Calculated properties

r2SCAN meta-GGA gives the Li-Rh-Sn compound LiRhSn$_4$ (space group I4/mcm, no. 140) a unit cell volume of 502.8 Å³ and a number of atoms in the cell of 24.
r2SCAN meta-GGA predicts that Cs$_2$Na$_2$HfTe$_4$ (cesium sodium hafnium telluride) (space group C222, no. 21) has a unit cell volume (18 atoms) of 800.8 Å³.
r2SCAN meta-GGA gives the Ag-Ga-Sn compound AgGa$_6$Sn (space group P-1, no. 2) a unit cell volume of 156.3 Å³ and a number of formula units Z of 1.
r2SCAN meta-GGA gives the La-Cu-In compound La$_2$Cu$_2$In (space group P4/mbm, no. 127) a unit cell volume (10 atoms) of 242.7 Å³.
r2SCAN meta-GGA gives Sr$_3$GaO$_2$ (strontium gallium oxide) (space group P-6m2, no. 187) a unit cell volume of 128.1 Å³ and a number of atoms in the cell of 6.
r²SCAN+rVV10 predicts that Cs$_2$CaSe$_2$ (cesium calcium selenide) (space group Ibam, no. 72) has a unit cell volume (Z = 4) of 821.8 Å³.
r²SCAN+SOC predicts that the Pt-Al compound Pt$_7$Al (space group Fm-3m, no. 225) has a unit cell volume (32 atoms) of 481.5 Å³.
DFT-LDA gives L10 TaIr a unit cell volume (Z = 1) of 30.57 Å³.
PET-MAD-S 1.6 (machine-learned potential) gives KScSTe (space group R3m) a unit cell volume (hexagonal axes, 12 atoms) of 328.4 Å³.
DFT (PBE) predicts that KB2C6 (space group Amm2) has a unit cell volume (18 atoms) of 252.8 Å³.
PET-OMat-S (machine-learned potential) gives WTaGe2Si2 (space group Amm2) a unit cell volume of 180.5 Å³, a number of formula units Z of 2 and a volume per atom of 15.04 Å³.
r2SCAN meta-GGA gives Al$_8$NbMo$_3$N$_{16}$H$_8$ (space group Pmm2, no. 25) a unit cell volume of 346.7 Å³ and a number of atoms in the cell of 36.